DFT results

When the (010) surface of InGa3N4 in Cm (top layer InGa3N4, then InGa3N4) is calculated with r²SCAN, the tensile surface stress averaged over directions is -0.3 N/m.
We ran r2SCAN+U on the (001) surface of NiFeO(PO4) in Pnma (ending in 2 O over Fe) and found that its tensile surface stress averaged over directions is 2.3 N/m.
When the (001) surface of Sm5Ir2 in C2/c (ending in SmIr over Sm) is calculated with r²SCAN, the tensile surface stress averaged over directions is 0.8 N/m.
When the (011) surface of HfFe2Si2 in Pbcm (top layer Hf, then Si) is calculated with r²SCAN, the tensile surface stress averaged over directions is 2.2 N/m.
When the (100) surface of half-Heusler TiCoSb in F-43m (ending in half a plane of Co over TiSb) is calculated with r²SCAN, the tensile surface stress averaged over directions is 0.9 N/m.
When the (001) surface of Sc4AsTe4 in C2/m (top layer Te, then Sc and Te) is calculated with r2SCAN+rVV10, the tensile surface stress averaged over directions is 0.3 N/m.
We ran r²SCAN on the (011) surface of Cu2V6O15 in P-1 (ending in 2 O over 2 Cu) and found that its tensile surface stress averaged over directions is 0.2 N/m.
We ran r²SCAN on the (010) surface of Cu2HgSiSe4 in Pmn21 (ending in 2 Se over 2 Cu) and found that its tensile surface stress averaged over directions is 0.2 N/m.
When the (0001) surface of Sc3Rh4Zn in R-3m (top layer a half-occupied layer of Zn, then Rh) is calculated with r²SCAN, the tensile surface stress averaged over directions is 0.6 N/m.
We ran r²SCAN on the (112) surface of SmAu2Al2 in P4/nmm (top layer AuAl, then Sm2Au2Al2) and found that its tensile surface stress averaged over directions is 1.0 N/m.
When the (110) surface of Sc2MgGa2 in P4/mbm (top layer a half-occupied layer of Mg, then Sc) is calculated with r²SCAN, the tensile surface stress averaged over directions is 0.6 N/m.
When the (110) surface of NiPt4 in I4/m (ending in half a plane of Ni over Pt) is calculated with r²SCAN, the tensile surface stress averaged over directions is 2.6 N/m.